BaSrNF (R3m)
functional: SevenNet-l3i5 (machine-learned potential)
unit-cell volume (hexagonal axes): 258.4 Å³
number of formula units Z: 3
volume per atom: 21.53 Å³

Sc3Pt7Si4 (C2/m)
functional: r2SCAN
unit-cell volume: 444.9 Å³
number of formula units Z: 2

CaZn2N2 (P-3m1)
functional: revPBE+D3
unit-cell volume: 60.35 Å³
number of formula units Z: 1

RhCo (Fd-3m)
functional: PBEsol
unit-cell volume (32 atoms): 392.4 Å³
volume per atom: 12.26 Å³

In6P4SbAs (Pm)
functional: PBEsol
unit-cell volume: 327.2 Å³
number of formula units Z: 1
volume per atom: 27.27 Å³

cubic RbCdF3 (Pm-3m)
functional: SevenNet-0 (machine-learned potential)
unit-cell volume: 91.59 Å³
number of formula units Z: 1

La6In2C (Fm-3m)
functional: PBEsol
unit-cell volume (36 atoms): 1032 Å³
volume per atom: 28.66 Å³

Mg4Cd2P2I5Cl (I4/mmm)
functional: PET-OMat-S (machine-learned potential)
unit-cell volume: 780.7 Å³
number of atoms in the cell: 28

AuCl (I41/amd)
functional: rev-vdW-DF2
unit-cell volume: 402.2 Å³
number of atoms in the cell: 16
volume per atom: 25.14 Å³

SrCuO2 (Cmcm)
functional: PBE
unit-cell volume (Z = 4): 235.7 Å³
volume per atom: 14.73 Å³

In2Al2PAs3 (R3m)
functional: r2SCAN
unit-cell volume (hexagonal axes): 598.4 Å³
number of formula units Z: 3

MgCd5S2Te4 (P3m1)
functional: PBEsol
unit-cell volume: 367.3 Å³
number of atoms in the cell: 12

La4Si3 (I-43d)
functional: HSE06
unit-cell volume (28 atoms): 813.1 Å³

Ta2WSb (P4/nmm)
functional: r2SCAN
unit-cell volume (Z = 2): 160.3 Å³
volume per atom: 20.04 Å³

K2Ba3Nb2Re2O13 (Amm2)
functional: r2SCAN
unit-cell volume: 1218 Å³
number of formula units Z: 4

AuI (P42/ncm)
functional: r2SCAN+D4
unit-cell volume: 262.7 Å³
number of atoms in the cell: 8